Simulation summary

According to r²SCAN+U, a random alloy of Y0.75Pr0.25VO3 [Pnma] has an average magnitude of the spin magnetic moment in the V atomic spheres (without 4f moments) of 1.52 μB.